HfZr3Se8 (I-42m) by SevenNet-l3i5 (machine-learned potential) → unit cell volume 582.7 Å³, number of formula units Z 2